Simulation summary

Within r2SCAN with HSE06 band edges, an interstitial hydrogen atom (H_i) in tetragonal KBi4F13 [I-4, no. 82] (Δμ at the growth limit of lowest defect ΔHf) is found to have a formation energy with Fermi level at valence band top (charge +1) of -2.71 eV, a formation energy with Fermi level at valence band top (charge 0) of 2.70 eV and a formation energy with Fermi level at valence band top (charge -1) of 6.52 eV. Within r2SCAN+rVV10 with HSE06 band edges, interstitial H in BiSnBS4 [P21] (in the growth that favours it most) is found to have a formation energy with Fermi level at valence band top (charge +1) of 0.13 eV, a formation energy with Fermi level at valence band top (charge 0) of 1.85 eV and a formation energy with Fermi level at valence band top (charge -1) of 2.40 eV. An interstitial hydrogen atom (H_i) in orthorhombic BaZn2Si2O7 [Cmcm, no. 63] (Δμ at the growth limit of lowest defect ΔHf) was studied in r2SCAN with HSE06 band edges, where its formation energy with Fermi level at valence band top (charge +1) equals -1.97 eV and its formation energy with Fermi level at valence band top (charge -1) equals 6.10 eV. H vacancy in C6H7BrO3 [P212121] (site 4a at 0.18 0.22 0.18, in equilibrium with the phases into which the crystal would decompose) was studied in r2SCAN+rVV10 with HSE06 band edges (remark: further charges may be stable), where its formation energy with Fermi level at valence band top (charge +1) equals 1.63 eV, its formation energy with Fermi level at valence band top (charge 0) equals 1.93 eV and its formation energy with Fermi level at valence band top (charge -1) equals 5.25 eV. Eu on Cd's site in MgCdSe2 [P-4m2] (in the growth that favours it most) was studied in r2SCAN+rVV10 with HSE06 band edges, where its formation energy with Fermi level at valence band top (charge +1) equals 0.36 eV and its formation energy with Fermi level at valence band top (charge 0) equals 1.17 eV. Within r2SCAN+rVV10 with HSE06 band edges, a vacancy on the tin sublattice (VSn) in tetragonal Zn2SnSe4 [I-4, no. 82] (Δμ at the growth limit of lowest defect ΔHf) (remark: further charges may be stable) is found to have a formation energy with Fermi level at valence band top (charge -4) of 9.39 eV. Within r2SCAN+rVV10 with HSE06 band edges, a substitutional chromium impurity at the copper site (CrCu) in monoclinic Cu2Al2Te3Se [C2, no. 5] (Δμ at the growth limit of lowest defect ΔHf) is found to have a formation energy with Fermi level at valence band top (charge +1) of 0.80 eV, a formation energy with Fermi level at valence band top (charge 0) of 1.38 eV and a formation energy with Fermi level at valence band top (charge -2) of 5.92 eV. Within r2SCAN+rVV10 with HSE06 band edges, a substitutional fluorine impurity at the oxygen site (FO) in monoclinic NH4Y(C2O4)(SO4)·H2O [P21/c, no. 14] (Wyckoff 4e, x = 0.18, y = 0.08, z = 0.95, equilibrated with the competing phases the compound would decompose into) is found to have a formation energy with Fermi level at valence band top (charge +1) of -1.11 eV and a formation energy with Fermi level at valence band top (charge -1) of 6.48 eV. Within r2SCAN+rVV10 with HSE06 band edges, a vacancy on the chlorine sublattice (VCl) in monoclinic CdC4N2H4Cl2 [C2/m, no. 12] (atomic chemical potentials pinned by the products of host decomposition) (remark: further charges may be stable) is found to have a formation energy with Fermi level at valence band top (charge +1) of -1.65 eV and a formation energy with Fermi level at valence band top (charge -1) of 5.18 eV. A substitutional lithium impurity at the strontium site (LiSr) in trigonal Ra2SrSe3 [P-3m1, no. 164] (Δμ at the growth limit of lowest defect ΔHf) was studied in r2SCAN+rVV10 with HSE06 band edges (remark: further charges may be stable), where its formation energy with Fermi level at valence band top (charge +3) equals 0.83 eV, its formation energy with Fermi level at valence band top (charge +2) equals 1.07 eV, its formation energy with Fermi level at valence band top (charge +1) equals 1.60 eV, its formation energy with Fermi level at valence band top (charge 0) equals 1.47 eV and its formation energy with Fermi level at valence band top (charge -1) equals 2.21 eV. Within r2SCAN with HSE06 band edges, a substitutional silicon impurity at the aluminum site (SiAl) in tialite (Al2TiO5) (Δμ at the growth limit of lowest defect ΔHf) (remark: further charges may be stable) is found to have a formation energy with Fermi level at valence band top (charge +1) of -2.89 eV and a formation energy with Fermi level at valence band top (charge 0) of 0.87 eV. A substitutional bismuth impurity at the lead site (BiPb) in monoclinic Pb2Ti3O8 [C2/m, no. 12] (Δμ at the growth limit of lowest defect ΔHf) was studied in r2SCAN+rVV10 with HSE06 band edges (remark: further charges may be stable), where its formation energy with Fermi level at valence band top (charge +1) equals -1.57 eV and its formation energy with Fermi level at valence band top (charge -1) equals 3.46 eV. A substitutional lanthanum impurity at the strontium site (LaSr) in orthorhombic Sr3AlSb3 [Cmce, no. 64] (Wyckoff site 16g, x = 0.18, y = 0.2, z = 0.87, growth conditions minimizing the defect's E_form) was studied in r2SCAN+rVV10 with HSE06 band edges (remark: further charges may be stable), where its formation energy with Fermi level at valence band top (charge +1) equals -0.21 eV, its formation energy with Fermi level at valence band top (charge -1) equals 2.26 eV and its formation energy with Fermi level at valence band top (charge -2) equals 3.74 eV. Within r2SCAN with HSE06 band edges, an aluminum-on-gallium antisite (AlGa) in cubic GaAl3As4 [P-43m, no. 215] (Δμ at the growth limit of lowest defect ΔHf) is found to have a formation energy with Fermi level at valence band top (charge 0) of -0.01 eV. Within r2SCAN+rVV10 with HSE06 band edges, a native cadmium interstitial (Cd_i) in cubic Cd7ZnTe8 [F-43m, no. 216] (Δμ at the growth limit of lowest defect ΔHf) (remark: further charges may be stable) is found to have a formation energy with Fermi level at valence band top (charge +2) of -0.54 eV, a formation energy with Fermi level at valence band top (charge +1) of 0.67 eV and a formation energy with Fermi level at valence band top (charge 0) of 1.81 eV. Within r2SCAN with HSE06 band edges, Li on Mg's site in Ba2Mg(BO3)2 [R-3m] (in the growth that favours it most) (remark: further charges may be stable) is found to have a formation energy with Fermi level at valence band top (charge 0) of 1.60 eV and a formation energy with Fermi level at valence band top (charge -1) of 2.55 eV. An interstitial hydrogen atom (H_i) in orthorhombic Ca2SnO4 [Pbam, no. 55] (Δμ at the growth limit of lowest defect ΔHf) was studied in r2SCAN with HSE06 band edges, where its formation energy with Fermi level at valence band top (charge +1) equals -1.69 eV and its formation energy with Fermi level at valence band top (charge -1) equals 5.53 eV. Within r2SCAN with HSE06 band edges, P on Si's site in Ba5Si2N6 [P212121] (site 4a at 0.19 0.38 0.15, in equilibrium with the phases into which the crystal would decompose) (remark: further charges may be stable) is found to have a formation energy with Fermi level at valence band top (charge +1) of -1.30 eV and a formation energy with Fermi level at valence band top (charge -1) of 4.02 eV. A substitutional aluminum impurity at the beryllium site (AlBe) in B3 BeS (Δμ at the growth limit of lowest defect ΔHf) was studied in r2SCAN with HSE06 band edges, where its formation energy with Fermi level at valence band top (charge +1) equals -2.05 eV, its formation energy with Fermi level at valence band top (charge 0) equals 1.94 eV and its formation energy with Fermi level at valence band top (charge -1) equals 6.71 eV. Within r2SCAN with HSE06 band edges, a vacancy on the oxygen sublattice (VO) in barite-type SrSO4 (8d site (0.08, 0.02, 0.81), growth conditions most favorable to the defect) is found to have a formation energy with Fermi level at valence band top (charge +2) of -3.69 eV and a formation energy with Fermi level at valence band top (charge 0) of 0.86 eV. Within r2SCAN with HSE06 band edges, a vacancy on the cadmium sublattice (VCd) in monoclinic CdPtGeO5 [C2/c, no. 15] (atomic chemical potentials pinned by the products of host decomposition) (remark: further charges may be stable) is found to have a formation energy with Fermi level at valence band top (charge -1) of 2.12 eV and a formation energy with Fermi level at valence band top (charge -2) of 3.05 eV. Within r2SCAN with HSE06 band edges, a native nitrogen interstitial (N_i) in monoclinic La2GaN3 [C2/c, no. 15] (atomic chemical potentials pinned by the products of host decomposition) (remark: further charges may be stable) is found to have a formation energy with Fermi level at valence band top (charge -3) of 8.83 eV. Within r2SCAN+rVV10 with HSE06 band edges, a vacancy on the zinc sublattice (VZn) in triclinic ZnIn2Se2S2 [P1, no. 1] (Δμ at the growth limit of lowest defect ΔHf) (remark: further charges may be stable) is found to have a formation energy with Fermi level at valence band top (charge -2) of 3.86 eV. Within r2SCAN+rVV10 with HSE06 band edges, an aluminum-on-copper antisite (AlCu) in tetragonal CuAlBr4 [P-42c, no. 112] (atomic chemical potentials pinned by the products of host decomposition) (remark: further charges may be stable) is found to have a formation energy with Fermi level at valence band top (charge +2) of 0.57 eV, a formation energy with Fermi level at valence band top (charge +1) of 2.19 eV and a formation energy with Fermi level at valence band top (charge 0) of 3.82 eV.